Computed values

When tetragonal HfZrMoZn(110) (space group P4mm) (4.8 Å film) is calculated with PBEsol+DMFT, the electronic heat capacity coefficient γ is 7.940 mJ/(mol K²).
We ran PBEsol+DMFT on orthorhombic NbSi$_3$C$_4$ (space group Amm2) (at 6 GPa) and found that its electronic heat capacity coefficient γ is 5.224 mJ/(mol K²).
When rhombohedral Ti$_4$Ir$_2$Co (space group R-3m) is calculated with PBEsol+DMFT, the electronic heat capacity coefficient γ is 21.371 mJ/(mol K²).
We ran PBEsol+DMFT on orthorhombic MoGeSi (space group Fdd2) and found that its electronic heat capacity coefficient γ is 1.464 mJ/(mol K²).
When tetragonal HfNi$_2$Si$_2$ (space group I4/mmm) is calculated with PBEsol+DMFT, the electronic heat capacity coefficient γ is 5.755 mJ/(mol K²).
When tetragonal Hf$_5$CoZn$_4$ (space group P4/mmm) is calculated with PBEsol+DMFT, the electronic heat capacity coefficient γ is 13.85 mJ/(mol K²).
We ran PBEsol+DMFT on rhombohedral LaIrNi$_2$(11-20) (space group R3m) (6.3 Å film) and found that its electronic heat capacity coefficient γ is 19.748 mJ/(mol K²).
When Ni2Ag2SnSb (space group P4mm) is calculated with PBEsol+DMFT, the electronic heat capacity coefficient γ is 7.956 mJ/(mol K²).
When monoclinic Mg$_4$NiPtS$_8$ (space group C2/m) (+1.6% uniaxial strain along [100], other dimensions held) is calculated with PBEsol+DMFT, the electronic heat capacity coefficient γ is 9.51 mJ/(mol K²).
We ran PBEsol+DMFT on orthorhombic Zr$_2$Nb$_2$CO$_3$ (space group Cmmm) and found that its electronic heat capacity coefficient γ is 7.504 mJ/(mol K²).
We ran PBEsol+DMFT on monoclinic CoFe (space group C2/m) (+3% biaxial strain in the (001) plane) and found that its electronic heat capacity coefficient γ is 17.918 mJ/(mol K²).
When trigonal HfV$_2$S$_3$Se$_3$ (space group P3m1) is calculated with PBEsol+DMFT, the electronic heat capacity coefficient γ is 51.228 mJ/(mol K²).
We ran PBEsol+DMFT on rhombohedral HfTaVC$_2$ (space group R3m) and found that its electronic heat capacity coefficient γ is 6.625 mJ/(mol K²).
When hexagonal BaMn$_3$As$_3$(0001) (space group P6$_3$/m) (10.2 Å film) is calculated with PBEsol+DMFT, the electronic heat capacity coefficient γ is 65.338 mJ/(mol K²).
When rhombohedral PtNi$_2$Si$_4$ (space group R-3m) is calculated with PBEsol+DMFT, the electronic heat capacity coefficient γ is 4.508 mJ/(mol K²).
When monoclinic TaTiP$_2$ (space group Pc) is calculated with PBEsol+DMFT, the electronic heat capacity coefficient γ is 6.624 mJ/(mol K²).
We ran PBEsol+DMFT on tetragonal Ti$_2$TaNi$_2$Al$_5$ (space group P4/mbm) and found that its electronic heat capacity coefficient γ is 16.84 mJ/(mol K²).
When hexagonal Nb$_3$Co$_2$In$_3$ (space group P-62m) is calculated with PBEsol+DMFT, the electronic heat capacity coefficient γ is 38.864 mJ/(mol K²).
We ran PBEsol+DMFT on cubic PbNbS$_3$ (space group Pm-3m) and found that its electronic heat capacity coefficient γ is 4.905 mJ/(mol K²).
We ran PBEsol+DMFT on tetragonal Ru$_2$CuO$_6$ (space group P4$_2$/mnm) and found that its electronic heat capacity coefficient γ is 21.519 mJ/(mol K²).
We ran PBEsol+DMFT on hexagonal Cr$_3$N (space group P6$_3$22) (-1.5% biaxial strain in the (0001) plane) and found that its electronic heat capacity coefficient γ is 12.404 mJ/(mol K²).
When Ta2Mo3CrN6 (space group C2/m) is calculated with PBEsol+DMFT, the electronic heat capacity coefficient γ is 15.11 mJ/(mol K²).
We ran PBEsol+DMFT on orthorhombic FeGaGe (space group Fddd) and found that its electronic heat capacity coefficient γ is 34.14 mJ/(mol K²).
When TiCo3 (space group R-3m) (on the lattice of WCo3) is calculated with PBEsol+DMFT, the electronic heat capacity coefficient γ is 24.568 mJ/(mol K²).
We ran PBEsol+DMFT on orthorhombic FeCo$_3$B$_2$ (space group Fmm2) and found that its electronic heat capacity coefficient γ is 87.90 mJ/(mol K²).
We ran PBEsol+DMFT on tetragonal TiTa$_2$Si$_2$ (space group P4/mbm) and found that its electronic heat capacity coefficient γ is 3.015 mJ/(mol K²).
When orthorhombic WMoRuPt (space group Pmmm) is calculated with PBEsol+DMFT, the electronic heat capacity coefficient γ is 6.152 mJ/(mol K²).
We ran PBEsol+DMFT on trigonal Ta$_3$VW$_2$C$_3$ (space group P3m1) and found that its electronic heat capacity coefficient γ is 9.531 mJ/(mol K²).
We ran PBEsol+DMFT on tetragonal PtRhB$_2$ (space group I-4m2) (at 4.5 GPa) and found that its electronic heat capacity coefficient γ is 5.372 mJ/(mol K²).
We ran PBEsol+DMFT on trigonal VRu$_2$MoN$_4$ (space group P3m1) and found that its electronic heat capacity coefficient γ is 12.840 mJ/(mol K²).
When tetragonal VNi (space group P4/mmm) is calculated with PBEsol+DMFT, the electronic heat capacity coefficient γ is 6.232 mJ/(mol K²).
We ran PBEsol+DMFT on orthorhombic Ba$_2$CuO$_3$ (space group Immm) (+0.75% biaxial strain in the (001) plane) and found that its electronic heat capacity coefficient γ is 1.956 mJ/(mol K²).